Simulation summary

Compound; Symmetry; Functional; Result
C22H18CuLu2N2O18; P-1; r2SCAN+rVV10; "density of states effective mass of holes 6.6 m_0; Nv at 300 K 4.2e+20 per cm³; energy separation to the next valence band of the same spin 0.71 eV; depth of the opposite-spin valence-band top below the VBM 0.34 eV"
ZnBiO2I; P21/m; r2SCAN+rVV10; "density of states effective mass of holes 2.7 m_0; Nv at 300 K 1.1e+20 per cm³; energy separation between the two highest valence bands 0.05 eV"
TmI3; C2/m; r2SCAN+rVV10; "density of states effective mass of holes 2.0 m_0; Nv at 300 K 7e+19 per cm³; energy separation between the two highest valence bands 0.00 eV"
LiHF; Fmmm; r2SCAN+rVV10; "density of states effective mass of holes 16 m_0; Nv at 300 K 1.6e+21 per cm³; energy separation between the two highest valence bands 0.00 eV"
ZnSeO3·H2O; P21/c; r2SCAN+rVV10; "density of states effective mass of holes 6.2 m_0; Nv at 300 K 3.9e+20 per cm³; energy separation between the two highest valence bands 0.00 eV"
BaSbSe2F; P-1; r2SCAN+rVV10; "density of states effective mass of holes 5.4 m_0; Nv at 300 K 3.2e+20 per cm³; energy separation between the two highest valence bands 0.02 eV"
SnSe5; C2/m; r2SCAN+rVV10; "density of states effective mass of holes 1.4 m_0; Nv at 300 K 4.2e+19 per cm³; energy separation between the two highest valence bands 0.16 eV"
PbSO4; Pnma; r2SCAN; "density of states effective mass of holes 5.3 m_0; Nv at 300 K 3.1e+20 per cm³; energy separation between the two highest valence bands 0.00 eV"
AsPO4; P21/m; r2SCAN+rVV10; "density of states effective mass of holes 2.0 m_0; Nv at 300 K 7.3e+19 per cm³; energy separation between the two highest valence bands 0.00 eV"
OsSe2; C2/m; r2SCAN+rVV10; "density of states effective mass of holes 2.1 m_0; Nv at 300 K 7.8e+19 per cm³; energy separation between the two highest valence bands 0.29 eV"
CuAsO4; C2/m; r2SCAN+rVV10; "density of states effective mass of holes 5.7 m_0; Nv at 300 K 3.4e+20 per cm³; energy separation between the two highest valence bands 0.52 eV"
C6H8MnO4S2; P21212; r2SCAN+rVV10; "density of states effective mass of holes 12 m_0; Nv at 300 K 1.1e+21 per cm³; energy separation to the next valence band of the same spin 0.01 eV"